* AgIn2LiS4 (I-4): r2SCAN+rVV10 formation energy from the elements -0.84 eV/atom
* Sb2Se5W (P1): r2SCAN+rVV10 formation energy from the elements -0.36 eV/atom